DFT results

orthorhombic BaNiAs<sub>2</sub> [Cmcm] was studied in r²SCAN, where its hyperbolic bandwidth equals 0.00 eV and its average imaginary part of the interband relative permittivity (800–2500 nm) equals 25.

Within PBEsol, monoclinic aluminium niobate is found to have a calculated bandgap energy of 3.55 eV.

Within rMS-RPBEl, tetragonal Ti<sub>3</sub>In<sub>2</sub>Al [P4/mmm] is found to have an electronic DOS in a window of about ±0.2 eV centered on the Fermi energy of 0.823 states/eV per atom.

Within r2SCAN+rVV10, monoclinic K<sub>5</sub>AuBr<sub>4</sub> [C2/m] is found to have a conduction-band density-of-states effective mass of 4.0 m_0, an effective density of states in the conduction band at 300 K of 2e+20 cm^-3, an energy separation to the next conduction band of 0.64 eV, a m<sub>h</sub>* of 3.3 m_0, a hole DOS effective mass of 8.2 m_0 and a N<sub>v</sub> at 300 K of 5.9e+20 cm^-3.

Within r²SCAN, BaTiSe3 [Pm-3m] is found to have a formation enthalpy of -1.67 eV/atom.

hexagonal ordered ScSe<sub>0.5</sub>S<sub>0.5</sub> [P6<sub>3</sub>/mmc] was studied in PBEsol, where its formation enthalpy equals -1.92 eV/atom.

Within r²SCAN, CaPd5Bi2 [I4/mmm] is found to have an average imaginary part of the interband relative permittivity (800–2500 nm) of 45.

Within r²SCAN, cubic TiRe<sub>2</sub>Mo [Fm-3m] is found to have a formation enthalpy of -0.34 eV/atom.

Within r²SCAN, orthorhombic SrHfNi10 [Pmmm] is found to have a formation enthalpy of -0.12 eV/atom.

trigonal SrAg<sub>2</sub>Se<sub>2</sub> [P-3m1] was studied in LDA, where its lowest zone-center optical phonon frequency (negative if imaginary) equals 58.53 cm⁻¹.

orthorhombic Y<sub>5</sub>MgAu<sub>6</sub> [Immm] was studied in r²SCAN, where its lightness (L*) equals 72, its CIELAB a* equals 8, its CIELAB b* equals 11 and its C* equals 14.

orthorhombic CsRbIBr [Imm2] was studied in PET-MAD-S 1.6 (machine-learned potential), where its volume per atom equals 49.5 Å3/atom.

orthorhombic Sm<sub>2</sub>ReC<sub>2</sub> [Pnma] was studied in r²SCAN, where its real part of the relative permittivity at 633 nm equals 4.5 and its ε<sub>2</sub> at 633 nm equals 14.

trigonal KZnCrCl<sub>6</sub> [P-31c] was studied in r2SCAN+U+rVV10, where its site-resolved magnetic moment (Cr) equals 2.74 μ_B.

Within r²SCAN, cubic Na<sub>3</sub>Pt<sub>4</sub>Ge<sub>4</sub> [I-43m] is found to have a lightness (L*) of 72, a CIELAB a* of -2, a CIELAB b* of -3 and a C* of 3.

Within r²SCAN, a neutral Ga antisite on the P site (site 1 of 6) in rhombohedral Ga<sub>7</sub>P<sub>6</sub>As [R3m] (periodic cell with 42 atoms) (remark: doubtful) is found to have a calculated largest gap near E<sub>F</sub> of 0.916 eV.

Ba2ZnGa3Ge4 [P-4m2] was studied in r²SCAN, where its mean net atomic charge of Ba from Bader analysis equals 1.27 e, its mean net atomic charge of Zn from Bader analysis equals 0.09 e, its mean net atomic charge of Ga from Bader analysis equals 0.03 e and its mean net atomic charge of Ge from Bader analysis equals -0.68 e.

Within HSE06, Al on La's site next to a vacancy of O in hexagonal La2O3 [P-3m1] (remark: shallow levels aren't counted) is found to have a highest thermodynamically stable charge state of 2 e and a most negative thermodynamically stable charge state of -2 e.

orthorhombic Sr<sub>3</sub>ThS<sub>7</sub> [Imm2] was studied in r2SCAN+rVV10, where its volume per atom equals 25.6 Å3/atom.

Within PBEsol+DMFT, cubic ScHfIrCo [F-43m] is found to have a largest long-lived d-shell local moment in the paramagnetic state of 0.630 μ_B, a largest instantaneous d-shell magnetic moment of 1.503 μ_B and a quasiparticle mass enhancement of 1.870.

monoclinic Ca<sub>2</sub>SnI<sub>6</sub> [C2/m] was studied in rVV10, where its lowest zone-center optical phonon frequency (negative if imaginary) equals 25.58 cm⁻¹.

orthorhombic AgCu<sub>2</sub>MnSe<sub>4</sub> [Aem2] was studied in r²SCAN, where its magnetic moment equals 0.29 μ_B/atom.

tetragonal ZrTi<sub>2</sub>Ru<sub>3</sub> [P4/mmm] was studied in r²SCAN, where its lowest zone-center optical phonon frequency (negative if imaginary) equals 100.8 cm⁻¹.

tetragonal sodium hexafluorostannate [P4<sub>2</sub>/mnm] was studied in r²SCAN, where its Sn 5s PDOS per atom integrated over occupied states equals 0.5, its band center ε_5s − E<sub>VBM</sub> of occupied Sn states equals -4.94 eV, its Sn 5p PDOS per atom integrated over occupied states equals 0.7, its band center ε_5p − E<sub>VBM</sub> of occupied Sn states equals -2.67 eV, its F 2p PDOS per atom integrated over occupied states equals 5.7 and its band center ε_2p − E<sub>VBM</sub> of occupied F states equals -1.10 eV.